DFT-PBEsol gives rock-salt PbSe (biaxially strained by -1.6% in the (001) plane) a lowest optical phonon at the zone centre (negative if imaginary) of 49.20 cm⁻¹. DFT-r2SCAN gives trigonal Fe3CoAl2 (No. 164) a net magnetic moment of 1.3 μB/atom. r²SCAN+rVV10 with independent particles and HSE06's gap, where absorption reaches 1 per μm gives orthorhombic BaTa2S4 (No. 25) (remark: by direct transitions alone, 0.34 eV above the indirect gap) a photon energy at which absorption reaches 1 per μm of 1.29 eV. DFT-r2SCAN gives rhombohedral TbMo6As2S6 (No. 148) a formation energy of -0.8 eV/atom.